Simulation summary

PET-OMat-S (machine-learned potential) predicts that In5AlN6 in P3m1, trigonal has a unit cell volume of 181.9 Å³ and a number of atoms in the cell of 12.
PBE gives YZn5 in P6/mmm, hexagonal a unit cell volume of 101.2 Å³ and a number of atoms in the cell of 6.
HSE06 predicts that Ho2Ac(OH)9 in P63/m has a unit cell volume of 396.1 Å³ and a number of atoms in the cell of 42.
r2SCAN predicts that NaNbN2 in I-42d, tetragonal has a unit cell volume (Z = 4) of 249.4 Å³.
GAM gives ordered Ti0.25Hf0.75B in Pmm2, orthorhombic a unit cell volume of 95.15 Å³ and a number of atoms in the cell of 8.
LC-ωPBE gives BaCu2O2 in I41/amd a unit cell volume of 329.0 Å³ and a number of formula units Z of 4.
r2SCAN+rVV10 gives C4H5ON2Br in P-1, triclinic a unit cell volume (26 atoms) of 277.2 Å³.
PBEsol predicts that La2RuPd in Amm2, orthorhombic has a unit cell volume of 186.0 Å³ and a number of formula units Z of 2.